With r2SCAN+U, we obtain for NiIrSbO6 (#102) an energy above hull (E_hull) of 34 meV atom⁻¹, a density of 7.97 g/cc and a formation energy with SOC of -1.309 eV per atom.
Calculations on BaNd2ZnS5 (#140) (at T = 300 K) with r2SCAN yield a κ_L ∥ a (within one 100 nm grain) of 1.1 W/(m K), a b-axis κ_ph within one 100 nm crystallite of 1.1 W/(m K) and a lattice thermal conductivity along the c axis within a single 100 nm grain of 1.1 W/(m K).
Calculations on Sb3AlNAs3 (#8) with LDA yield a mean atomic volume of 24 Å3/atom.
With HSEsol, we obtain for HfTa (#221) (-1.5% isotropic strain within the (001) plane) (remark: doubtful) an elastic strain energy of -3.784 meV atom⁻¹.
With r2SCAN, we obtain for Ba2AgAu (#26) (remark: metallic, and in good metals electrons carry most of the heat) a ratio of bulk modulus to shear modulus of 2.23, a longitudinal wave speed c_L of 2.58 km s⁻¹, a transverse sound velocity of 1.37 km s⁻¹, a mean sound speed of 1.53 km s⁻¹, a Debye temperature of 140 K and a minimum lattice contribution to the thermal conductivity of 0.28 W/(m K).
With r2SCAN+rVV10, we obtain for MnTeSe4 (#12) (at T = 600 K) (remark: metallic, and in good metals electrons carry most of the heat; the lattice part leaves out scattering by electrons, so may be too high) a κ_L ∥ a (within one 100 nm grain) of 0.85 W/(m K), a b-axis κ_ph within one 100 nm crystallite of 3.2 W/(m K) and a lattice thermal conductivity along the c axis within a single 100 nm grain of 2.5 W/(m K).
Calculations on Al5P2As2Bi (R3m) (-1.5% biaxial strain in the (0001) plane, other dimensions held) with PBEsol (remark: without LO-TO splitting) yield a top zone-centre optical mode of 450 1/cm.
With PBEsol, we obtain for Hf6Zr8Pd7 (I4/mmm) a B_0 of 136 GPa.
Calculations on ordered Mg0.5Hg0.5BeTe2 (#156) (with the lattice vectors of CdHgBe2Te4) with r2SCAN yield a lowest ω_opt(Γ) (< 0 if imaginary) of 21.77 1/cm.
With HSE06, we obtain for the H_i-V_Hf associate in hafnium dioxide (#29) a (-/3-) transition level above the valence band of 1.70 eV and a (-/3-) transition level below the conduction band of 4.39 eV.
With r2SCAN, we obtain for švenekite (monocalcium arsenate) a modulus of rigidity of 25.1 GPa, a Young's modulus (Y) of 63.5 GPa, a transverse contraction ratio of 0.27, a density of 3.28 g/cc, a K of 41.9 GPa and an A_U of 1.1.
With rMS-RPBEl, we obtain for ordered AlP0.5Sb0.5 (#166) a reflectance R at λ = 589 nm of 42.37 %, a RI at 589 nm of 3.880, an optical extinction coefficient at a wavelength of 589 nm of 1.765, a RI at 193 nm of 0.778 and an optical extinction coefficient at a wavelength of 193 nm of 2.626.